{"compound": "orthorhombic CdHg3S2Te2", "space_group": "Cmm2, no. 35", "method": "DFT-LDA", "volume of the unit cell [Å³]": 464.2, "number of atoms in the cell": 16}